* LaCu5 [F-43m]: SevenNet-0 (machine-learned potential) Voigt–Reuss–Hill shear modulus 9.33 GPa, polycrystalline Young's modulus (Hill) 27.10 GPa, elastic stiffness c11 109.2 GPa, elastic stiffness c12 88.72 GPa, elastic stiffness c44 8.76 GPa, VRH Poisson's ratio 0.453
* Te0.65Sb0.18Ge0.17 glass: r2SCAN+rVV10 (remark: a learned potential made the glass) density ρ 5.69 g/cm^3
* La5Sn2N2 [P4/mmm]: r2SCAN+rVV10 reflectance dip wavelength 480 nm, R_min at the reflectivity dip 40 %
* ordered HgSe0.8Te0.2 [R3m]: PET-OMat-S (machine-learned potential) average volume per atom 32.0 Å³/atom
* ordered Mn2NiGe0.5Si0.5 [P-4m2]: r²SCAN abs(CQ) for Ge 17.5 MHz, highest-frequency Ge NQR line 2.91 MHz, EFG Vzz (Si) 0.67 ×10²¹ V/m², asymmetry parameter of the electric field gradient at Si 0.00
* BeSe(100) [F-43m] on a 4H SiC(11-20) substrate: r2SCAN+rVV10 separation work 1.76 J m-2, minimum interfacial distance 1.76 Å, interfacial dipole energy -0.729 eV
* Mg3Sb2(10-11) [P-3m1] on a BiF3(101) [Pnma] substrate: r2SCAN+rVV10 separation work 0.85 J m-2, minimum interfacial distance 1.90 Å, interfacial dipole energy -0.27 eV
* Ti4VCo3 [Pmmm]: r²SCAN ⟨ε2^inter⟩ (800–2500 nm) 29
* Se0.46Ge0.37Te0.17 glass: r²SCAN (remark: a learned potential made the glass) εs 14.223
* RbLaF4 [Pnma]: r²SCAN mean phonon frequency ⟨ω⟩ for Rb atoms 94 cm⁻¹, mean phonon frequency ⟨ω⟩ for La atoms 146 cm⁻¹, mean phonon frequency ⟨ω⟩ for F atoms 244 cm⁻¹
* MgPb4Se5 [R3m]: HSE06 calculated electronic band gap 1.17 eV
* RbTlAgF6 [C2]: r²SCAN net spin moment 0.11 μB per atom